DFT results

| Crystal | Space group | System | Method | Remark | Result |
|---|---|---|---|---|---|
| cubic CsPaO₃ | Pm-3m, #221 | - | r2SCAN | - | cell volume per atom 17.4 Å3/atom |
| Sr2CaLaTe4 | P2/m | - | r2SCAN+rVV10 | metallic, and in good metals electrons carry most of the heat | K/μ 1.70; vl 3.87 km s⁻¹; vt 2.22 km s⁻¹; average elastic wave velocity vm 2.47 km s⁻¹; Debye temperature θD 225 K; κ_min 0.43 W/m·K |
| orthorhombic Ta₅Si | Cmmm, #65 | - | r2SCAN | - | dimensionless electron–phonon coupling (EPC) strength λ 0.44; partial λ of the lowest three phonon branches relative to λ_tot 30 %; Tc 0.49 K; superconducting Tc from anisotropic theory 0.48 K; McMillan superconducting critical temperature 0.56 K; Allen-Dynes superconducting critical temperature 0.57 K |
| K3Mn2Br8 | R-3m | - | r2SCAN+U+rVV10 | - | mean Bader basin volume V_Bader of K 23.7 Å^3; mean Bader basin volume V_Bader of Mn 13.8 Å^3; mean Bader basin volume V_Bader of Br 41.9 Å^3 |
| monoclinic Co₃PdTe₈ | C2/m, #12 | - | r2SCAN+rVV10 | - | exfoliation energy per unit area 37.6 meV/Å²; E_exf 159 meV per atom; exfoliation energy relative to a lower-energy bulk stacking 37.9 meV/Å²; Fermi-level DOS of the isolated layer 0.54 per eV per atom; monolayer work function 5.18 eV |
| monoclinic MnGa₄O₈ | C2/m, #12 | temperature: 300 K | r2SCAN+U | - | grain-interior phonon thermal conductivity parallel to a at 100 nm grain size 5.4 W/m·K; lattice thermal conductivity along the b axis within a single 100 nm grain 17 W/m·K; κL along c in a single 100 nm grain 6.8 W/m·K |
| monoclinic Tl₂SmTbS₄ | P2/m, #10 | - | HSE06 | 4f levels left out | calculated direct gap Eg^dir 2.28 eV; calculated Eg^SOC 2.10 eV; calculated SOC-corrected minimum direct gap 2.26 eV |
| rhombohedral Sb₄Te₃ | R-3m, #166 | - | r2SCAN | - | calculated bandgap 0.00 eV |